Simulation summary

Compound & Space group & System & Theory & Result \\
\hline
C4H9NaO7 & P-1 & - & r²SCAN+rVV10 & 45 component of the elastic stiffness tensor in Voigt notation 0.0 GPa; 46 component of the elastic stiffness tensor in Voigt notation -0.5 GPa; 56 component of the elastic stiffness tensor in Voigt notation -0.5 GPa \\
TiNiP & Pnma & (001) surface, ending in Ni over P & DFT (r2SCAN) & surface energy σ 2.26 J/m^2 \\